Calculated properties

DFT (r2SCAN) gives BaNp₂PdS₄ in Cmcm, #63 an energy above hull (E_hull) of 0.0 meV per atom, a cohesive energy (E_coh) of 5.31 eV atom⁻¹, a density of 7.18 g/cc and a DFT+SOC formation energy of -1.924 eV atom⁻¹.
DFT (r2SCAN) gives InS₄ScZn in Imma, #74 a modulus of rigidity of 33.9 GPa, an E-modulus of 89.0 GPa, a Poisson ratio (ν) of 0.31, a density of 3.97 g/cc, a B of 79.8 GPa and a universal anisotropic index of 0.51.